Calculated properties

monoclinic Ba₂NpSnS₆ in P2₁/c by r2SCAN+rVV10 → E_hull 37 meV atom⁻¹, cohesive energy (E_coh) 4.86 eV/atom, ρ_calc 5.23 g/cm^3, heat of formation with spin-orbit effects included -1.725 eV/atom
monoclinic FeSbO₂Br in P2₁ by r2SCAN+U+rVV10 → avg. spin mag. moment per Fe (own + induced) 4 μB
tetragonal ZrTa₂O₇ in I-4m2 by DFT (r2SCAN) → magnetization M 0.0 μ_B/atom
rhombohedral Ba₄RhO₆ in R-3c by DFT (r2SCAN) → mean Bader effective charge Q_B of Ba 1.52 e, mean Bader effective charge Q_B of Rh 1.45 e, mean Bader effective charge Q_B of O -1.25 e